Calculated properties

With r²SCAN, we obtain for RhPd2Bi [P4/mmm] an interband ε2 (3 eV) of 15 and an interband ε2 (5 eV) of 6.8.
Calculations on a Li dopant on a Mg site in orthorhombic ordered Mg0.5Zn0.5Se [Pna21, No. 33] with r2SCAN+rVV10 with HSE06 band edges (remark: further charges may be stable) yield a unpaired electrons (charge 0) of 1 and a unpaired electrons (charge -1) of 0.00.